Computed values

r²SCAN run on Pt3PdSr2Ge4 (P-4m2, no. 115) finished: E above hull = 0.0 meV per atom, atomisation energy per atom = 4.86 eV per atom, DOS at EF = 0.43 per eV per atom, bare linear specific-heat coefficient γb = 10.2 mJ/(mol K²), theoretical density = 9.77 g/cm^3, heat of formation with spin-orbit effects included = -0.821 eV per atom
r²SCAN+rVV10 run on ordered SrRhGe0.5Si0.5 (P4mm, no. 99) finished: E above hull = 36 meV per atom, atomisation energy per atom = 4.86 eV per atom, DOS at EF = 0.45 per eV per atom, bare linear specific-heat coefficient γb = 3.15 mJ/(mol K²), theoretical density = 5.45 g/cm^3
r²SCAN run on La2Pt4AsP3 (P-4m2) finished: E above hull = 112 meV per atom, atomisation energy per atom = 5.45 eV per atom, DOS at EF = 0.25 per eV per atom, bare linear specific-heat coefficient γb = 5.9 mJ/(mol K²), theoretical density = 11.02 g/cm^3, heat of formation with spin-orbit effects included = -1.075 eV per atom
r²SCAN run on AlTiZr (Cmcm, no. 63) finished: E above hull = 57 meV per atom, atomisation energy per atom = 5.00 eV per atom, DOS at EF = 0.68 per eV per atom, bare linear specific-heat coefficient γb = 4.83 mJ/(mol K²), theoretical density = 4.92 g/cm^3
r²SCAN run on Zn2AuPt5 (Pbam, no. 55) finished: E above hull = 38 meV per atom, atomisation energy per atom = 4.66 eV per atom, DOS at EF = 0.77 per eV per atom, bare linear specific-heat coefficient γb = 14.56 mJ/(mol K²), theoretical density = 17.96 g/cm^3, heat of formation with spin-orbit effects included = -0.299 eV per atom
r²SCAN run on TlRhUS3 (Cmcm) finished: E above hull = 51 meV per atom, atomisation energy per atom = 4.74 eV per atom, DOS at EF = 0.47 per eV per atom, bare linear specific-heat coefficient γb = 6.66 mJ/(mol K²), theoretical density = 7.67 g/cm^3, heat of formation with spin-orbit effects included = -1.085 eV per atom
r²SCAN run on Au2Mg3 (P-3m1, no. 164) finished: E above hull = 12 meV per atom, atomisation energy per atom = 2.94 eV per atom, DOS at EF = 0.40 per eV per atom, bare linear specific-heat coefficient γb = 4.65 mJ/(mol K²), theoretical density = 7.77 g/cm^3, heat of formation with spin-orbit effects included = -0.563 eV per atom
r²SCAN run on Ni3MgSi2 (P6_3/mmc, no. 194) finished: E above hull = 24 meV per atom, atomisation energy per atom = 4.64 eV per atom, DOS at EF = 0.40 per eV per atom, bare linear specific-heat coefficient γb = 5.70 mJ/(mol K²), theoretical density = 5.80 g/cm^3
r²SCAN run on Sn9Eu5Li6 (Cmcm, no. 63) finished: E above hull = 0.0 meV per atom, atomisation energy per atom = 3.11 eV per atom, DOS at EF = 0.34 per eV per atom, bare linear specific-heat coefficient γb = 16.2 mJ/(mol K²), theoretical density = 5.96 g/cm^3, heat of formation with spin-orbit effects included = -0.628 eV per atom
r²SCAN run on RhNiFeTa (Pmmm, no. 47) finished: E above hull = 42 meV per atom, atomisation energy per atom = 6.00 eV per atom, DOS at EF = 0.34 per eV per atom, bare linear specific-heat coefficient γb = 3.16 mJ/(mol K²), theoretical density = 12.54 g/cm^3, heat of formation with spin-orbit effects included = -0.324 eV per atom
r²SCAN run on AuMoZr6 (I4/mmm, no. 139) finished: E above hull = 89 meV per atom, atomisation energy per atom = 5.52 eV per atom, DOS at EF = 0.95 per eV per atom, bare linear specific-heat coefficient γb = 17.92 mJ/(mol K²), theoretical density = 8.26 g/cm^3, heat of formation with spin-orbit effects included = -0.134 eV per atom
r²SCAN+rVV10 run on Ca7As3N2 (Cmmm, no. 65) finished: E above hull = 110 meV per atom, atomisation energy per atom = 4.07 eV per atom, DOS at EF = 0.39 per eV per atom, bare linear specific-heat coefficient γb = 10.9 mJ/(mol K²), theoretical density = 3.38 g/cm^3
r²SCAN run on Zn2AuSc (Fm-3m, no. 225) finished: E above hull = 42 meV per atom, atomisation energy per atom = 3.08 eV per atom, DOS at EF = 0.27 per eV per atom, bare linear specific-heat coefficient γb = 2.56 mJ/(mol K²), theoretical density = 9.64 g/cm^3, heat of formation with spin-orbit effects included = -0.502 eV per atom
r²SCAN run on PdMoHf2 (P4/mmm, no. 123) finished: E above hull = 0.0 meV per atom, atomisation energy per atom = 6.07 eV per atom, DOS at EF = 0.61 per eV per atom, bare linear specific-heat coefficient γb = 5.76 mJ/(mol K²), theoretical density = 12.86 g/cm^3, heat of formation with spin-orbit effects included = -0.457 eV per atom
r²SCAN run on Rh4Sc5Si6 (Immm, no. 71) finished: E above hull = 8 meV per atom, atomisation energy per atom = 5.73 eV per atom, DOS at EF = 0.45 per eV per atom, bare linear specific-heat coefficient γb = 15.8 mJ/(mol K²), theoretical density = 5.45 g/cm^3
r²SCAN run on Ti6CN (P-31c) finished: E above hull = 58 meV per atom, atomisation energy per atom = 5.84 eV per atom, DOS at EF = 0.75 per eV per atom, bare linear specific-heat coefficient γb = 14.16 mJ/(mol K²), theoretical density = 4.61 g/cm^3
r²SCAN run on Au2In3Sn (R3m) finished: E above hull = 6 meV per atom, atomisation energy per atom = 3.14 eV per atom, DOS at EF = 0.34 per eV per atom, bare linear specific-heat coefficient γb = 4.86 mJ/(mol K²), theoretical density = 9.83 g/cm^3, heat of formation with spin-orbit effects included = -0.267 eV per atom
r²SCAN run on MoNb6Ta2 (P-1, no. 2) finished: E above hull = 33 meV per atom, atomisation energy per atom = 6.70 eV per atom, DOS at EF = 1.20 per eV per atom, bare linear specific-heat coefficient γb = 25.47 mJ/(mol K²), theoretical density = 10.58 g/cm^3, heat of formation with spin-orbit effects included = -0.022 eV per atom
r²SCAN run on Ba2Rh3 (Fdd2) finished: E above hull = 37 meV per atom, atomisation energy per atom = 4.24 eV per atom, DOS at EF = 0.91 per eV per atom, bare linear specific-heat coefficient γb = 10.75 mJ/(mol K²), theoretical density = 7.92 g/cm^3
r²SCAN run on IrRh6V2 (C2/m, no. 12) finished: E above hull = 78 meV per atom, atomisation energy per atom = 5.78 eV per atom, DOS at EF = 0.99 per eV per atom, bare linear specific-heat coefficient γb = 20.88 mJ/(mol K²), theoretical density = 12.34 g/cm^3, heat of formation with spin-orbit effects included = -0.322 eV per atom
r²SCAN run on AuCa3Sr (Cm, no. 8) finished: E above hull = 33 meV per atom, atomisation energy per atom = 2.66 eV per atom, DOS at EF = 0.85 per eV per atom, bare linear specific-heat coefficient γb = 10.05 mJ/(mol K²), theoretical density = 3.62 g/cm^3, heat of formation with spin-orbit effects included = -0.378 eV per atom
r²SCAN run on Ti2Sc2CSb2 (I4/mmm, no. 139) finished: E above hull = 52 meV per atom, atomisation energy per atom = 5.23 eV per atom, DOS at EF = 0.55 per eV per atom, bare linear specific-heat coefficient γb = 9.10 mJ/(mol K²), theoretical density = 5.58 g/cm^3, heat of formation with spin-orbit effects included = -0.925 eV per atom
r²SCAN run on AmPdRa2O6 (Fm-3m, no. 225) finished: E above hull = 19 meV per atom, atomisation energy per atom = 4.93 eV per atom, DOS at EF = 0.32 per eV per atom, bare linear specific-heat coefficient γb = 7.6 mJ/(mol K²), theoretical density = 9.85 g/cm^3, heat of formation with spin-orbit effects included = -2.348 eV per atom
r²SCAN run on Mg9CaBa2 (R-3m, no. 166) finished: E above hull = 57 meV per atom, atomisation energy per atom = 1.84 eV per atom, DOS at EF = 0.73 per eV per atom, bare linear specific-heat coefficient γb = 20.6 mJ/(mol K²), theoretical density = 2.43 g/cm^3